DFT results

Formula  Space group  System  Theory  Remark  Result
NASICON-type NaSn2(PO4)3  R-3c  Cl-on-O substitution (Cl_{O}), 36f (0.02, 0.19, 0.91)  HSE06  -  charge-state transition level (-1/+1) referenced to the VBM 4.03 eV; charge-state transition level (-1/+1) under the CBM 1.33 eV
copper(I) sulfide  P43212  F-on-S substitution (F_{S})  HSE06  further charges may be stable  charge-state transition level (-1/+1) referenced to the VBM 1.05 eV; charge-state transition level (-1/+1) under the CBM 0.69 eV
beta-NaFeO2-type lithium indium diselenide  -  Se interstitial (Se_{i})  r2SCAN+rVV10 with HSE06 band edges  -  charge-state transition level (+1/+2) referenced to the VBM 0.29 eV; charge-state transition level (+1/+2) under the CBM 2.37 eV; charge-state transition level (0/+1) referenced to the VBM 0.56 eV; charge-state transition level (0/+1) under the CBM 2.10 eV; charge-state transition level (-2/0) referenced to the VBM 2.41 eV; charge-state transition level (-2/0) under the CBM 0.25 eV
wurtzite AlN  P63mc  Y on Al's site next to a vacancy of N  PBE0  -  charge-state transition level (+2/+3) referenced to the VBM 1.20 eV; charge-state transition level (+1/+2) referenced to the VBM 1.61 eV; charge-state transition level (0/+1) referenced to the VBM 4.14 eV; charge-state transition level (-1/0) referenced to the VBM 4.73 eV; charge-state transition level (-2/-1) referenced to the VBM 5.53 eV